Computed values

compound, symmetry, method, remark, ratio of bulk modulus to shear modulus, longitudinal acoustic velocity [km/s], shear-wave speed cs [km/s], Debye sound velocity vD [km/s], θ_Debye [K], theoretical minimum κL [W/(m·K)]
KMnCl3, Pnma, r2SCAN+U, -, 2.19, 4.52, 2.40, 2.69, 274, 0.61
Y2HfRh3, P-3m1, r²SCAN, "metallic, and in good metals electrons carry most of the heat", 4.21, 4.30, 1.83, 2.06, 230, 0.62
VCoAl, Cmcm, r²SCAN, "metallic, and in good metals electrons carry most of the heat", 1.52, 7.23, 4.28, 4.74, 615, 1.7
Ni3Cu4Ge2, P-62m, r²SCAN, "metallic, and in good metals electrons carry most of the heat", 3.16, 5.20, 2.45, 2.76, 362, 1.1
SrAg2GeSe2S2, C2, r²SCAN, -, 2.71, 3.49, 1.74, 1.95, 201, 0.46
TiIr2, C2/m, r²SCAN, "metallic, and in good metals electrons carry most of the heat", 1.83, 5.50, 3.09, 3.44, 420, 1.1
AlBS3, Cmc21, r2SCAN+rVV10, -, 1.51, 5.98, 3.55, 3.93, 458, 1.1
Mg2ZrRh3, P-3m1, r²SCAN, -, 2.13, 5.54, 2.97, 3.32, 395, 1.0
La6CoSn2, Fm-3m, r²SCAN, "metallic, and in good metals electrons carry most of the heat", 1.73, 3.26, 1.86, 2.07, 196, 0.39
Ti4Al2CO, P-3m1, r²SCAN, "metallic, and in good metals electrons carry most of the heat", 1.40, 8.44, 5.11, 5.65, 709, 1.8
PtP2O6, Pmna, r²SCAN, -, 1.75, 3.73, 2.12, 2.36, 294, 0.78
MgPd5Sb, P4/mmm, r²SCAN, "metallic, and in good metals electrons carry most of the heat", 2.72, 4.67, 2.32, 2.61, 303, 0.79
NdFeSi2, Cmcm, r²SCAN, "metallic, and in good metals electrons carry most of the heat", 1.48, 5.75, 3.43, 3.80, 434, 1.0
La5Se5S, C2/m, r2SCAN+rVV10, "metallic, and in good metals electrons carry most of the heat", 2.04, 4.26, 2.32, 2.58, 248, 0.51
Y2AgIn3, P3m1, r²SCAN, "metallic, and in good metals electrons carry most of the heat", 1.59, 4.20, 2.45, 2.72, 278, 0.60
YZr3Co8, R3m, r²SCAN, "metallic, and in good metals electrons carry most of the heat", 2.21, 5.47, 2.90, 3.25, 398, 1.1